C19H16O (Cc, monoclinic) was studied in hybrid DFT (HSE06), where its calculated E_g (direct) equals 3.08 eV and its calculated SOC-corrected band gap equals 3.08 eV.
Within r2SCAN+U, Cr3NiP6Te2O24 (P1, triclinic) is found to have a first-neighbor distance r(P–O) of 1.49 Å, a first-neighbor distance r(Cr–O) of 1.89 Å, a first-neighbor distance r(Ni–O) of 1.90 Å and a first-neighbor distance r(Te–O) of 1.97 Å.
Al4Se3S3 (P1, triclinic) was studied in DFT (PBEsol), where its bulk modulus equals 31 GPa.
Within MS-B86bl, ReBa2H7 (Cm, monoclinic) is found to have a mean atomic volume of 14.7 Å³ per atom.
AlCo5Sc12 (Immm, orthorhombic) was studied in DFT (r2SCAN), where its net spin moment equals 0.00 μ_B/atom.
MgBeS2 (P-4m2) was studied in DFT (r2SCAN), where its mean atomic volume equals 18.3 Å³ per atom.
RbMnP (P4/nmm) was studied in r2SCAN+rVV10 (remark: without LO-TO splitting), where its ω_max(Γ) equals 291 cm⁻¹.
Within rVV10, a 2D form of TlLiCl4 (C2/m, monoclinic) (2 ML) is found to have a cleavage energy of 0.24 J m-2.
Within DFT (r2SCAN), Mo2TiC2 (C2/c, monoclinic) is found to have a partial DOS of Ti 3d states at E_F per eV and Ti atom of 0.50, a partial DOS of Mo 4d states at E_F per eV and Mo atom of 0.68 and a partial DOS of C 2p states at E_F per eV and C atom of 0.085.
Within hybrid DFT (HSE06), Cl on O's site in La2Pd2O5 (P42/m) (site 8k at 0.2 0.59 0.24) is found to have a donor level (+1/0) above E_v of 1.98 eV, a donor ionization energy (+1/0) of 0.89 eV, an acceptor ionization energy (0/-1) of 2.33 eV and an acceptor level (0/-1) below E_c of 0.54 eV.
GaSi2Te6 (C2/c, monoclinic) was studied in r2SCAN+rVV10, where its density of states at the Fermi level equals 0.44 per eV per atom.
Within vdW-DF2, Heusler SnNbNi2 is found to have a formation energy of -0.05 eV atom⁻¹.
Within LAK, NbTaAsP (Cm, monoclinic) (remark: doubtful: it includes the strain energy of another functional's geometry) is found to have a formation energy of -0.78 eV atom⁻¹.
Pt5RhY8 (I-4, tetragonal) was studied in DFT (r2SCAN), where its EFG tensor eigenvalue V_zz for Rh equals -12.2 ×10²¹ V/m² and its η_Q(Rh) equals 0.00.
tetragonal SrZrO3 (I4/mcm) was studied in hybrid DFT (HSE06), where its calculated E_g equals 5.24 eV.
Within hybrid DFT (HSE06), Al3NP2 (P63mc, hexagonal) is found to have a calculated direct band gap of 0.912 eV.
InAu6La (Pmm2, orthorhombic) was studied in DFT (r2SCAN), where its N(E_F) including spin-orbit coupling equals 0.37 per eV per atom.
CdSn4STe4 (R3m, rhombohedral) was studied in DFT-LDA, where its mean atomic volume equals 28.1 Å³ per atom.
BaC2 (barium dicarbide) (C2/c, monoclinic) was studied in DFT (r2SCAN), where its rms vibrational amplitude of Ba in the a direction at 298 K equals 0.123 Å, its rms displacement of Ba along the b axis at 298 K equals 0.131 Å, its 298 K rms displacement ⟨u_c²⟩^(1/2) of barium atoms equals 0.133 Å, its rms vibrational amplitude of C in the a direction at 298 K equals 0.174 Å, its rms displacement of C along the b axis at 298 K equals 0.160 Å and its 298 K rms displacement ⟨u_c²⟩^(1/2) of carbon atoms equals 0.163 Å.
Within DFT (r2SCAN), GaBP2 (P-4m2, tetragonal) (under uniaxial strain of -0.5% in the [001] direction) is found to have a strain averaged over the two transverse directions of 0.126 %.
a ZrPd3/GaAs(001) Schottky contact was studied in DFT (r2SCAN), where its interface energy per unit area equals 1.11 J m-2.
Within r2SCAN+rVV10, NdKSiS4 (P21, monoclinic) (temp. 600 K) is found to have a lattice thermal conductivity along the a axis of 0.68 W/mK, a lattice thermal conductivity along the b axis of 0.71 W/mK and a lattice part of the thermal conductivity along c of 0.45 W/mK.
Pt8PdFe2 (C2/m, monoclinic) was studied in DFT (r2SCAN), where its formation energy equals -0.21 eV atom⁻¹.
AlTeI (P21/c, monoclinic) was studied in r2SCAN+rVV10, where its net spin moment equals 0.00 μ_B/atom.
The Se–Te complex (Se_Si–Te_Si) in Si (elemental silicon) was studied in hybrid DFT (HSE06) (remark: shallow levels aren't counted), where its most positive stable net charge equals 2 e and its minimum stable charge equals 0 e.
Within r2SCAN+rVV10 with HSE06 band edges, N on S's site in WMoS4 (P-3m1) (site 2d at 1/3 2/3 0.94) is found to have an unpaired-electron count n_unp at a net charge of 0 of 1 and an unpaired-electron count n_unp at a net charge of -1 of 0.00.
CdKSbI5Br (P1, triclinic) was studied in optB88-vdW, where its calculated direct band gap equals 2.250 eV.
Within r2SCAN+rVV10, Al5Sb3Te3 (Pmm2) (at 600 K) is found to have a frequency below which phonons contribute 50% of κ_L in 100 nm grains of 58 cm⁻¹ and a frequency below which phonons contribute 90% of κ_L in 100 nm grains of 105 cm⁻¹.
Within DFT (r2SCAN), Al5P2As2Sb (R3m, rhombohedral) (remark: without LO-TO splitting) is found to have an ω_max(Γ) of 455 cm⁻¹.
InSBr (indium thiobromide) (P3m1, trigonal) was studied in r2SCAN+rVV10, where its hole effective mass in the ab plane equals 4.0 m0 and its hole mass parallel to the c-axis equals 0.50 m0.
Holes in Ca4P2Se (Fd-3m, cubic) was studied in HSE06+SOC, where its thermoelectric power at 900 K and a carrier density of 1e+18 cm⁻³ equals 864 uV/K, its thermoelectric power at 900 K and a carrier density of 1e+19 cm⁻³ equals 666 uV/K, its thermoelectric power at 900 K and a carrier density of 1e+20 cm⁻³ equals 467 uV/K and its thermoelectric power at 900 K and a carrier density of 1e+21 cm⁻³ equals 266 uV/K.
Ce2TeS2 (P-3m1) was studied in r2SCAN+rVV10 shifted to the HSE06 gap, where its calculated offset of the absorption onset above the band gap equals 0.46 eV, its direct absorption edge (α = 10 μm⁻¹) equals 2.72 eV, its linear absorption coefficient (direct transitions, 589 nm) equals 0.00 per μm and its maximum theoretical PV efficiency for a 0.5-micrometer-thick absorber (direct absorption only) equals 6.9 %.